DFT results

| Compound | Symmetry | Theory | Result |
|---|---|---|---|
| Ir2PdGa3 | P4/mmm | PET-OMat-S (machine-learned potential) | unit cell volume 87.58 Å³; number of atoms in the cell 6 |
| La1 Lu1 O8 Ta2 | P2 | MACE-MPA-0 (machine-learned potential) | unit cell volume (Z = 1) 159.2 Å³; volume per atom 13.27 Å³ |
| Ag1 F6 K1 Zr1 | P312 | r2SCAN | unit cell volume (9 atoms) 165.8 Å³; volume per atom 18.42 Å³ |
| BaI$_2$·2H$_2$O | C2/c | r2SCAN | unit cell volume (Z = 4) 679.0 Å³; volume per atom 18.86 Å³ |
| Ba1 Ni2 P2 | I4/mmm | r2SCAN | unit cell volume (10 atoms) 183.3 Å³; volume per atom 18.33 Å³ |
| As2 Ga3 P2 Sb1 | Cm | GFN1-xTB (tight binding) | unit cell volume (16 atoms) 351.7 Å³ |
| Ni3 Pd1 Ru4 Si4 | Pm | PET-OMat-S (machine-learned potential) | unit cell volume (12 atoms) 151.6 Å³; volume per atom 12.63 Å³ |
| CaPb3S4 | Pm-3m | r2SCAN | unit cell volume 207.0 Å³; number of atoms in the cell 8 |